DFT results

When Co2Al2Cu3 (I4mm) is calculated with DFT-r2SCAN, the unit cell volume (Z = 2) is 165.4 Å³ and the volume per atom is 11.82 Å³.
When rock-salt RbF (Fm-3m) is calculated with PBEsol+D3(BJ), the unit cell volume (8 atoms) is 168.6 Å³.
We ran DFT-r2SCAN on CaMnFeP2 (I-4m2) and found that its unit cell volume (10 atoms) is 167.6 Å³.
When Sc3InN4 (No. 11) is calculated with DFT-r2SCAN, the unit cell volume (16 atoms) is 188.4 Å³.